We ran r2SCAN+rVV10 with HSE06 band edges on MgF2 (100) [P42/mnm]/ZnSnF6 (11-20) [R-3] and found that its valence offset (film less substrate) is 0.0522 eV and its conduction offset (film less substrate) is 3.36 eV.
We ran r2SCAN meta-GGA on triclinic ZnGa2Se3S (space group P1, no. 1) and found that its largest Pockels coefficient is 3.91 pm/V, its largest n3r is 64.2 pm/V and its largest n3r over the permittivity along the field is 6.79 pm/V.
We ran r2SCAN+rVV10 with HSE06 band edges on Ba5Nb4O15 (0001) [P-3m1]/SnS2 (0001) [P-3m1] and found that its valence offset (film less substrate) is 1.20 eV and its conduction offset (film less substrate) is 3.02 eV.
We ran r2SCAN+rVV10 on YNiBi (110) [F-43m] on top of MoTe2 (0001) [P63/mmc] and found that its work of separation is 0.71 J/m², its shortest distance across is 2.54 Å and its interface dipole is -0.51 eV.
We ran BLYP on cubic MgScCuSn (space group F-43m, no. 216) and found that its lowest optical phonon at the zone centre (negative if imaginary) is 80.44 cm⁻¹.
We ran r2SCAN meta-GGA on neutral V_{Sr} in tetragonal SrPtAl6 (space group P4/mmm, no. 123) (32-atom cell, from the pure elements) (remark: doubtful) and found that its formation energy is 3.04 eV.
We ran r2SCAN meta-GGA on a self-trapped hole in monoclinic KCu3Te2 (space group C2/m, no. 12) (remark: no self-trapped carrier was found) and found that its trapping energy is 0.00 eV.
We ran r2SCAN+rVV10 on hungchaoite (MgB4O5(OH)4·7H2O) and found that its calculated band gap is 5.79 eV.